crystal; symmetry; case; functional; remark; result
GdIrSi3; I4mm; -; HSE06; -; volume per atom 17.1 Å^3/atom
NiGaAlO4; Imma; -; HSE06; -; "high-frequency dielectric constant ε_∞ 3.63; RI 1.90; Δn 0.006; R (below E_g) 0.097; α_e 7.54 Å³ per formula unit"
Cu2MoO4; Fd-3m; -; r²SCAN; -; "d_NN(Mo–O) 1.81 angstrom; d_NN(Cu–O) 2.17 angstrom"
NaAsS2; C2/c; (001)-oriented surface, d_slab = 11.0 Å; PBEsol; -; surface electron affinity 4.20 eV
In2Ga3As3S3; Pmm2; -; r2SCAN+rVV10; -; "As 4s electron count per atom (filled states) 1.4; centroid of the occupied As 4s PDOS (E_VBM = 0) -10.83 eV; As 4p electron count per atom (filled states) 3.7; centroid of the occupied As 4p PDOS (E_VBM = 0) -2.85 eV; S 3p electron count per atom (filled states) 4.6; centroid of the occupied S 3p PDOS (E_VBM = 0) -2.63 eV"
amorphous 60Al2O3·33.3SiO2·6.7La2O3; -; -; HSE06; a learned potential made the glass; calculated band gap E_g including band-tail states 5.400 eV
Ti2TeSe6; C2/m; -; r2SCAN+rVV10; -; "energy above the ground-state hull 30 meV atom⁻¹; cohesive energy 4.02 eV/atom; D_calc 5.21 g/cm³; formation energy with SOC -0.839 eV/atom"
MgCu5Ga7; Imm2; -; r²SCAN; -; "unscreened plasma frequency 5.46 eV; r.m.s. Fermi speed 8.43 ×10⁵ m/s; ρ_0λ product 14.8 ×10⁻¹⁶ Ω m²; lowest plasma frequency ω_p 4.68 eV; maximum plasma frequency 5.82 eV; ρ × λ (best axis) 13.1 ×10⁻¹⁶ Ω m²"